DFT results

When the (0 1 0) facet of FeTaO₄ [P2/c, No. 13] (2 O termination above Fe, from the bulk band edges) is calculated with HSE06, the surface ionization energy is 7.98 eV.

When Y₃FeAg [P2₁/m, No. 11] is calculated with r2SCAN, the bulk modulus is 56 GPa.

When VRh2Ir [Amm2] is calculated with r2SCAN, the volume is 13.5 Å³ per atom.

We ran r2SCAN on Rb₂AlTe₃O₁₂ [R3̄m, No. 166] and found that its states at Fermi level with spin-orbit coupling is 0.28 per eV per atom.

We ran r2SCAN+U+rVV10 on Hg2CrF8 [C2/m] and found that its electron density of states mass is 7.7 m_e, its effective density of conduction states at 300 K is 5.4e+20 per cm³, its distance to the next conduction band of its spin is 1.39 eV, its distance to the conduction bottom of the other spin is 1.17 eV, its hole mass is 2.8 m_e and its hole density of states mass is 5.9 m_e.

We ran r2SCAN on HfPt₂Au [I4/mmm, No. 139] (+1% biaxial strain in the (001) plane) and found that its lowest optical phonon at the zone centre (negative if imaginary) is 108.6 cm⁻¹.

When La₆FeAu₂ [P2₁/c, No. 14] is calculated with r2SCAN, the mean Bader charge (La) is 0.89 e, the mean Bader charge (Fe) is -1.46 e and the mean Bader charge (Au) is -1.95 e.

When RbK₂CaI₅ [Immm, No. 71] is calculated with r2SCAN+rVV10, the energy above hull is 76 meV/atom, the cohesive energy is 3.04 eV/atom, the density is 3.33 g/cm³ and the formation energy with spin-orbit coupling is -1.672 eV/atom.

When Mg₃Pd₂Zn₉ [Immm, No. 71] is calculated with r2SCAN, the unscreened plasma energy of free electrons is 5.98 eV, the least unscreened plasma energy over polarisations is 5.18 eV, the lowest plasmon is 12.25 eV, the plasmonic quality −ε1/ε2 at 633 nm is 0.97, the sunlight absorbed by an opaque piece is 22 % and the daylight through a 10 nm film is 21 %.

We ran r2SCAN with HSE06 band edges on V(O) in double perovskite Sr₂SmSbO₆ (site 4e at 0.18 0.03 0.27, in the growth that favours it most) (remark: further charges may be stable) and found that its formation energy with Fermi level at valence band top (charge +2) is -3.88 eV, its formation energy with Fermi level at valence band top (charge +1) is -1.08 eV and its formation energy with Fermi level at valence band top (charge 0) is 1.76 eV.

We ran r2SCAN on Li₂TcO₃ [C2/c, No. 15] and found that its electron effective mass is 15.00 electron masses.

We ran r2SCAN with HSE06 band edges on V(Hf) in SrHfO₃ [Pnma, No. 62] (remark: further charges may be stable) and found that its transition level above valence band (0/-3) is 1.66 eV and its transition level below conduction band (0/-3) is 4.20 eV.

When Zr3Co2Ru [Cmmm] is calculated with r2SCAN, the wavelength (dip in reflectance) is 720 nm and the reflectance (dip in reflectance) is 48 %.

When LiLa₂FeO₆ [R3̄, No. 148] is calculated with HLE17 (remark: not the ground state), the computed band gap is 1.11 eV.

We ran r2SCAN on Mg₄SnBi [C2/c, No. 15] and found that its formation energy is -0.14 eV per atom.

We ran HSE06 on MgHg₂S₃ [Cc, No. 9] (-1.2% uniaxial strain along [010]) and found that its computed smallest direct gap is 1.658 eV, its energy relative to the unstrained cell is 0.613 meV/atom and its uniaxial stress, positive in tension is -0.645 GPa.

We ran r2SCAN+rVV10 with HSE06 band edges on Ta(Hf) in 1T-HfSe₂ [P3̄m1, No. 164] (in the growth that favours it most) and found that its formation energy with Fermi level at valence band top (charge +1) is -0.20 eV, its formation energy with Fermi level at valence band top (charge 0) is 0.58 eV and its formation energy with Fermi level at valence band top (charge -1) is 1.64 eV.

When In7Bi [Fm-3m] is calculated with r2SCAN, the absorption of a small sphere in water (400 to 700 nm) is 5.2 μm²/μm³ and the absorption of a small sphere in water (700 to 1350 nm) is 1.4 μm²/μm³.

When CaBiS₂F [P4/nmm, No. 129] is calculated with r2SCAN+rVV10, the distance to the next valence band is 0.00 eV.

We ran PET-OMAD-S (machine-learned potential) on SrCaAg₂ [P4/mmm, No. 123] and found that its bulk modulus is 35 GPa.

We ran HSE06 on In substituting for Sn (site 1 of 2) in Pb2Sn4S3Se3 [P2/m] (1 in 8) (remark: doubtful: it includes the strain energy of another functional's geometry) and found that its substitution energy is 0.04 eV.

We ran SG4 on Ba₂HfS₂Se₂ [I4/mmm, No. 139] (+1.2% biaxial strain in the (001) plane) and found that its volume is 28.2 Å³ per atom.

We ran HSEsol on Sc₃AsS₂ [Immm, No. 71] and found that its elastic Debye temperature is 510.9 K.

We ran r2SCAN on La2IrPdZn [P4/nmm] and found that its permittivity at 633 nm (ε1) is -3.9 and its permittivity at 633 nm (ε2) is 23.

When P in place of Si at the interface of SiO2 on Si(001), abrupt model (1.69×10¹⁴ per cm²) is calculated with r2SCAN (remark: an idealized interface; this method failed its lab check), the segregation energy (from the interior of Si) is -0.22 eV.

When the Li(Al)-Ca(Al) complex in wurtzite AlN [P6₃mc, No. 186] is calculated with PBE0, the transition level above valence band (0/-2) is 2.03 eV and the transition level above valence band (-2/-3) is 3.03 eV.

We ran r2SCAN+rVV10 on C₈H₂₁NO₄S [P1̄, No. 2] and found that its elastic constant (C11) is 24.3 GPa, its elastic constant (C12) is 13.6 GPa, its elastic constant (C13) is 3.7 GPa, its elastic constant (C22) is 19.0 GPa, its elastic constant (C23) is 6.8 GPa and its elastic constant (C33) is 17.6 GPa.

We ran PBEsol on Al₂CO [I4̄2d, No. 122] and found that its bulk modulus is 159 GPa.

When Sc₂CdIn [Fm3̄m, No. 225] is calculated with PBEsol (remark: without LO-TO splitting), the highest zone-center phonon is 204 cm⁻¹.

When TaNbW₂ [Fm3̄m, No. 225] is calculated with r2SCAN, the formation energy is -0.07 eV per atom.

We ran HSE06 on TaNiSi [F4̄3m, No. 216] (+2% biaxial strain in the (001) plane, other dimensions held) (remark: without LO-TO splitting) and found that its highest zone-center phonon is 300 cm⁻¹.

We ran HSE06 on Be2Zn4Se2Te3S [Cm] and found that its highest zone-centre vibration of the computed cell is 533.4 cm⁻¹ and its energy of mixing from BeZn2SeTe2 and BeZn2SeS2 in the P3m1 structure is 1.847 meV/atom.